First-principles data

With DD-r2SCANH, we obtain for MgIn2GeN4 (I-42m) a theoretical widest gap near the Fermi level of 2.300 eV and a theoretical gap between filled and empty levels of 2.300 eV.
With r2SCAN, we obtain for Hf2Co3Al (Cmmm) an energy of formation of -0.44 eV per atom.
Calculations on La2Rh7 (R-3m) with r2SCAN (remark: metallic, and in good metals electrons carry most of the heat) yield a bulk over shear modulus of 2.93, a longitudinal sound speed of 4.82 km/s, a transverse sound speed of 2.33 km/s, a mean sound speed of 2.62 km/s, a Debye temperature of 299 K and a minimum lattice thermal conductivity of 0.77 W/(m K).
Calculations on K$_{2}$Ce$_{2}$TiS$_{6}$ (C2/m) with r2SCAN+rVV10 yield a magnetisation of 0.077 T and a spin polarisation at Fermi level of 100 %.
Calculations on MnTi$_{3}$S$_{6}$ (R$\bar{3}$) with r2SCAN yield a volume of 18.3 Å³ per atom.
Calculations on CaLa$_{2}$Ru (P2$_{1}$/m) with r2SCAN yield an elastic constant (C11) of 53.9 GPa, an elastic constant (C12) of 25.1 GPa, an elastic constant (C13) of 5.8 GPa, an elastic constant (C22) of 48.6 GPa, an elastic constant (C23) of 18.7 GPa and an elastic constant (C33) of 38.6 GPa.
Calculations on substitutional Br on the S site (Br$_{\mathrm{S}}$) in platinum disulfide (PtS$_{2}$) (R$\bar{3}$m) (under the most favorable growth conditions for the defect) with r2SCAN+rVV10 with HSE06 band edges yield a formation energy with Fermi level in mid gap of 1.56 eV.
Calculations on Ti$_{3}$TaC$_{4}$ (Cmmm) with r2SCAN yield an interband ε2 (0.5 eV) of 8.2, an interband ε2 (0.75 eV) of 6.7, an interband ε2 (1 eV) of 7.1, an interband ε2 (1.25 eV) of 7.5, an interband ε2 (1.5 eV) of 7.9 and an interband ε2 (2 eV) of 12.
With r2SCAN, we obtain for NaPtPS4 (I4/mcm) a theoretical least direct gap with spin-orbit coupling of 1.92 eV.
With r2SCAN, we obtain for Sr$_{3}$Sc$_{4}$O$_{9}$ (R3) an electron Frohlich coupling of 3.32, an electron polaron binding of 192 meV, an electron polaron mass of 1.8 m_e and a mean longitudinal polar phonon of 55 meV.
With r2SCAN, we obtain for a self-trapped hole in Ca2GeSiN4 (I-4) a trapping energy of 0.23 eV, a level above valence band of 0.89 eV and a distortion energy of 0.66 eV.
Calculations on Sn2Te3 (R-3m) with LDA yield a density of states within about 0.2 eV of the Fermi level of 0.537 states/eV per atom.
With r2SCAN, we obtain for Co3Ni (Pm-3m) a largest atomic moment of 1.99 μB, a magnetisation of 1.71 T, a size of the spin polarisation at Fermi level of 67 % and a lead of parallel spins over the best other order of 172 meV per magnetic atom.
With HSE06, we obtain for NaIrF$_{6}$ (R$\bar{3}$) (uniaxial strain ε = -1.5% along [1$\bar{1}$00]) a largest spin moment on one atom of 1.400 μB.
With r2SCAN+rVV10, we obtain for GeO2N (Pm) a volume of 14.2 Å³ per atom.
With GW (G0W0 from r2SCAN), we obtain for SrH4P2O6 (P-1) a theoretical band gap of 10.28 eV.